cubanite (CuFe2S3) in Pnma
functional: B3LYP
unit cell volume: 482.2 Å³
number of atoms in the cell: 24

CsCl-type MoTa
functional: revPBE
unit cell volume (2 atoms): 34.06 Å³
volume per atom: 17.03 Å³

IrNi₃Ta₂Te₄ in P2₁/m
functional: r2SCAN+rVV10
unit cell volume (20 atoms): 407.6 Å³

As₄In₆NP in Pmm2
functional: PET-OMat-S (machine-learned potential)
unit cell volume (Z = 1): 316.8 Å³
volume per atom: 26.40 Å³

yttrium orthoniobate (YNbO₄) in P-4m2
functional: GGA-PBEsol
unit cell volume (Z = 1): 67.64 Å³
volume per atom: 11.27 Å³

CoInNiSb in Pmma
functional: r2SCAN meta-GGA
unit cell volume: 137.6 Å³
number of formula units Z: 2

AlIrNiTa in R3m
functional: MACE-MPA-0 (machine-learned potential)
remark: doubtful
unit cell volume (hexagonal axes, Z = 3): 173.8 Å³

Na₂PuSbSe₄ in P2/m
functional: r2SCAN+rVV10
unit cell volume: 207.4 Å³
number of formula units Z: 1

ScAl2Si2 in P-3m1
functional: r2SCAN meta-GGA
unit cell volume (Z = 1): 92.24 Å³

Co₂Mn₂NiRhSn₂ in P-4m2
functional: r2SCAN meta-GGA
unit cell volume (Z = 1): 112.7 Å³
volume per atom: 14.09 Å³

sodium iodide (NaI) in Fm-3m
functional: GGA-PBE
unit cell volume: 278.8 Å³
number of atoms in the cell: 8

Na₂NbO₆Ta in R3
functional: SevenNet-0+D3(BJ) (machine-learned potential)
unit cell volume (hexagonal axes): 362.5 Å³
number of atoms in the cell: 30
volume per atom: 12.08 Å³